neodymium indate [Pnma], (100) facet, against: InP by HSE06, as a correction to r2SCAN (remark: about 0.5 eV less on a face of like energy; 4f levels left out) -> surface ionisation energy by HSE06 6.78 eV, surface electron affinity by HSE06 2.55 eV
PtGeSe [Pca21], (100) surface by HSE06, as a correction to r2SCAN+rVV10 -> surface ionisation energy by HSE06 5.69 eV, surface electron affinity by HSE06 4.60 eV
Ag2Al2TeSe3 [C2], (001) surface by HSE06, as a correction to r2SCAN+rVV10 -> surface ionisation energy by HSE06 6.10 eV, surface electron affinity by HSE06 3.90 eV
KAlTe2 [I-42d], (101) surface by HSE06, as a correction to r2SCAN+rVV10 (remark: from the mean of two faces 1.4 eV apart; about 0.4 eV more on a face of like energy) -> surface ionisation energy by HSE06 5.22 eV, surface electron affinity by HSE06 at the most stable face 2.22 eV
ordered Cd₀.₈Zn₀.₂Te [I4̄], (132) facet, against: Si by HSE06, as a correction to r2SCAN+rVV10 -> surface ionisation energy by HSE06 5.73 eV, surface electron affinity by HSE06 4.04 eV
Pb3WO6 [P21/c], (011) surface by HSE06, as a correction to r2SCAN+rVV10 -> surface ionisation energy by HSE06 6.07 eV, surface electron affinity by HSE06 at the most stable face 2.82 eV
Ni₃Mo₄O₁₅ (nickel molybdenum oxide) [P1̄], (010) facet by HSE06, as a correction to r2SCAN+U+rVV10 -> surface ionisation energy by HSE06 10.19 eV, surface electron affinity by HSE06 6.81 eV
In₆TeO₁₂ [R3̄], (0001) facet by HSE06, as a correction to r2SCAN -> surface ionisation energy by HSE06 8.09 eV, surface electron affinity by HSE06 5.22 eV